Computed values

At the optPBE-vdW level, Ti-site W in LiNbO3-type magnesium titanium trioxide (space group R3c) (1 in every 8 substituted) shows a reflectance at 589 nm of 15.60 %, a n(589 nm) of 2.305, a 589 nm extinction coefficient of 0.001, a n(193 nm) of 2.247 and a 193 nm extinction coefficient of 1.199.
According to rMGGAC, indium(II) telluride-II has a reflectance at 589 nm of 25.58 %, a n(589 nm) of 2.985, a 589 nm extinction coefficient of 0.406, a n(193 nm) of 1.544 and a 193 nm extinction coefficient of 1.481.
According to rev-vdW-DF2, tantalum disulphide (space group R-3m) (pressurized to 2 GPa) has a reflectance at 589 nm of 33.21 %, a n(589 nm) of 1.530, a 589 nm extinction coefficient of 1.662, a n(193 nm) of 2.487 and a 193 nm extinction coefficient of 2.244.
At the r2SCAN meta-GGA level, SnCoLa5 (space group P4/mmm) ((001) in-plane biaxial strain of -3.6%) shows a reflectance at 589 nm of 59.78 %, a n(589 nm) of 2.650, a 589 nm extinction coefficient of 3.610, a n(193 nm) of 0.874 and a 193 nm extinction coefficient of 2.085.
According to MS-B86bl, V2WC (space group Cmcm) has a reflectance at 589 nm of 58.35 %, a n(589 nm) of 3.791, a 589 nm extinction coefficient of 3.668, a n(193 nm) of 1.770 and a 193 nm extinction coefficient of 2.530.
According to GGA-PBEsol, IrGe (space group Pnma) has a reflectance at 589 nm of 44.78 %, a n(589 nm) of 3.403, a 589 nm extinction coefficient of 2.295, a n(193 nm) of 2.334 and a 193 nm extinction coefficient of 2.587.
According to GGA-PBEsol, RuTa (space group P4/mmm) ((100) in-plane biaxial strain of -0.5%) has a reflectance at 589 nm of 50.08 %, a n(589 nm) of 3.889, a 589 nm extinction coefficient of 2.694, a n(193 nm) of 1.272 and a 193 nm extinction coefficient of 2.926.
At the GGA-PBEsol level, CoCuRu (space group Pmm2) shows a reflectance at 589 nm of 72.66 %, a n(589 nm) of 3.284, a 589 nm extinction coefficient of 5.449, a n(193 nm) of 1.096 and a 193 nm extinction coefficient of 2.195.